DFT results

SrScPt2Cu in I-4m2 by r²SCAN -> σ_abs/V for a small spherical nanoparticle in water at λ = 400–700 nm 17 μm²/μm³, σ_abs/V for a small spherical nanoparticle in water at λ = 700–1350 nm 6.8 μm²/μm³